First-principles data

According to r2SCAN, hexagonal Lu₂O₃ has a unit cell volume (Z = 1) of 63.39 Å³.

According to r2SCAN, Au₃Co₂Ti₃ (P-62m, hexagonal) has a unit cell volume of 120.5 Å³ and a number of formula units Z of 1.